Computed values

ScGa<sub>5</sub>As (Cm) by r2SCAN -> enthalpy of formation -0.40 eV atom⁻¹
InAsF<sub>6</sub> (R-3) by rSCAN (remark: doubtful: it includes the strain energy of another functional's geometry) -> enthalpy of formation -2.26 eV atom⁻¹
V6AgNi (Pm-3) by r2SCAN -> enthalpy of formation 0.09 eV atom⁻¹
HfZr2SSe5 (P3m1) by mBEEF (remark: doubtful: it includes the strain energy of another functional's geometry) -> enthalpy of formation -1.47 eV atom⁻¹